First-principles data

Task: estimate the hybrid DFT (HSE06) result for C on O's site in Bi2WO6 (Pca21) (site 4a at 0.23 0.27 0.85).
Answer: transition level above valence band (+4/+3) 2.14 eV, transition level below conduction band (+4/+3) 1.21 eV, transition level above valence band (0/-2) 2.69 eV and transition level below conduction band (0/-2) 0.67 eV